cubic CsCaBr3
functional: DFT-PBE
cell volume (Z = 1): 191.5 Å³

Fe2Ru9Cu (P4/mmm)
functional: PET-OMat-S (machine-learned potential)
unit-cell volume (12 atoms): 158.6 Å³

Au3TaSSe3 (R3m)
functional: MACE-MPA-0+D3(BJ) (machine-learned potential)
unit cell volume (hexagonal axes, Z = 3): 613.6 Å³

full-Heusler Fe2TaAl (Fm-3m)
functional: DFT (r2SCAN)
cell volume (16 atoms): 201.1 Å³
volume per atom: 12.57 Å³

BaAu5Ga3 (Cmcm)
functional: DFT (r2SCAN)
volume of the unit cell (36 atoms): 754.9 Å³
volume per atom: 20.97 Å³

WN (P63/mmc)
functional: MACE-MPA-0 (machine-learned potential)
volume of the unit cell: 39.78 Å³
number of formula units Z: 2

BaRuAuP (P4/nmm)
functional: DFT (r2SCAN)
volume of the conventional unit cell (Z = 2): 183.4 Å³

TaW2ZrSeS7 (Pm)
functional: GFN1-xTB (tight binding)
remark: doubtful: it relaxed to a cell whose proportions differ from the given one's by over 8%
unit-cell volume: 216.8 Å³
number of formula units Z: 1

Mg3Zn5S8 (Pm)
functional: PET-OMAD-S+D3(BJ) (machine-learned potential)
conventional cell volume: 317.5 Å³
number of formula units Z: 1

Ac3Bi2As (P-3m1)
functional: DFT (r2SCAN)
cell volume V (6 atoms): 230.2 Å³
volume per atom: 38.37 Å³

In3AlP2As2 (Pmm2)
functional: PBE+D3(BJ)
conventional cell volume: 203.2 Å³
number of atoms in the cell: 8

SrAcInO4 (I4mm)
functional: SevenNet-0+D3(BJ) (machine-learned potential)
unit-cell volume (Z = 2): 219.5 Å³

DyRu2Pb2 (I4/mmm)
functional: PET-OMat-S (machine-learned potential)
unit-cell volume (Z = 2): 231.5 Å³

Ac5Sb4F3 (P-1)
functional: r²SCAN+rVV10
cell volume (Z = 2): 740.6 Å³

β-Co
functional: DFT (LDA)
unit cell volume: 40.08 Å³
number of atoms in the cell: 4

NaCl-type ThC
functional: r²SCAN0
volume of the unit cell: 155.4 Å³
number of formula units Z: 4